First-principles data

r²SCAN predicts that Ti6ZnAl3 (P21/m, no. 11) has a states at the Fermi level of 0.42 per eV per atom.

r²SCAN predicts that Y3Zn3Al8 (Immm, no. 71) has a states at the Fermi level of 0.31 per eV per atom.

r²SCAN predicts that AgCuO2 (C2/m, no. 12) has a states at the Fermi level of 0.15 per eV per atom.

r²SCAN gives Ba2RuIrGa6 (Fm-3m, no. 225) a states at the Fermi level of 0.34 per eV per atom.

r²SCAN gives TaNbPt (Fmm2, no. 42) a states at the Fermi level of 0.75 per eV per atom.

r²SCAN predicts that Tb3CuAl3Ge2 (P-62m, no. 189) has a states at the Fermi level of 0.38 per eV per atom.

r²SCAN predicts that La2Ce2H9 (I4/mmm) has a states at the Fermi level of 0.22 per eV per atom.

r²SCAN predicts that Y2Mn4Al3C3 (C2/c, no. 15) has a states at the Fermi level of 0.49 per eV per atom.

r²SCAN predicts that Mg4Ag2Zn (R-3m, no. 166) has a states at the Fermi level of 0.29 per eV per atom.

r²SCAN gives Nb4InC2S (P-6m2) a states at the Fermi level of 0.35 per eV per atom.

r²SCAN predicts that Sr2Ni2Ga3 (C2/m, no. 12) has a states at the Fermi level of 0.43 per eV per atom.

r²SCAN gives Ni5Rh2Cu2 (C2/m, no. 12) a states at the Fermi level of 0.83 per eV per atom.

r²SCAN gives TaNb3W4 (Pmmm) a states at the Fermi level of 0.69 per eV per atom.

r²SCAN predicts that Ca3Pd2Si2 (Pbcm, no. 57) has a states at the Fermi level of 0.30 per eV per atom.

r²SCAN gives Ti4TaCo5 (P4/mmm, no. 123) a states at the Fermi level of 0.61 per eV per atom.

r²SCAN predicts that Tl2Cu2CrSe4 (C2/m, no. 12) has a states at the Fermi level of 0.36 per eV per atom.

r²SCAN gives ZrPd2Pt (Cmcm) a states at the Fermi level of 0.28 per eV per atom.

r²SCAN predicts that Sc2Rh6P (Fm-3m, no. 225) has a states at the Fermi level of 0.79 per eV per atom.

r2SCAN+rVV10 predicts that SbTeSe (C2/m) has a states at the Fermi level of 0.019 per eV per atom.

r²SCAN predicts that BaEuAu2 (Pmn21, no. 31) has a states at the Fermi level of 0.66 per eV per atom.

r²SCAN predicts that ordered Sr0.5Ca0.5Pd (Amm2, no. 38) has a states at the Fermi level of 0.29 per eV per atom.

r²SCAN predicts that Ca3Ce2UN6 (C2/m, no. 12) has a states at the Fermi level of 0.58 per eV per atom.

r²SCAN gives YZnIn (P-6m2, no. 187) a states at the Fermi level of 0.54 per eV per atom.

r²SCAN predicts that Ag4CuSn3Se8 (C2/m, no. 12) has a states at the Fermi level of 0.28 per eV per atom.